First-principles data

With r2SCAN+D3(BJ)-ATM, we obtain for SnAlPd2 in P21/c, No. 14 (-2.4% strain applied along the [001] axis) a density of states N(E) averaged over approximately EF ± 0.4 eV of 0.253 states/eV per atom and a σ (uniaxial, tension positive) of -2.595 GPa.
With r2SCAN with HSE06 band edges, we obtain for a Mg_Al center in calcium monoaluminate (CaAl2O4) in P21/m, No. 11 (Wyck. 2e, frac. coords 0.35 0.25 0.87, defect's lowest-energy growth limit) (remark: further charges may be stable) a formation energy E_f of the defect with charge 0 for a Fermi level at the top of the valence band of 1.48 eV and a formation energy E_f of the defect with charge -1 for a Fermi level at the top of the valence band of 2.98 eV.
Calculations on Sm5Ag8In3 in Pm-3m with r²SCAN yield a formation energy from the elements of -0.32 eV atom⁻¹.
With r²SCAN, we obtain for SrHfP2 in R3m an ε″ (interband, 0.5 eV) of 0.14, an ε″ (interband, 0.75 eV) of 3.2, an ε″ (interband, 1 eV) of 6.9, an ε″ (interband, 1.25 eV) of 14, an ε″ (interband, 1.5 eV) of 19 and an ε″ (interband, 2 eV) of 14.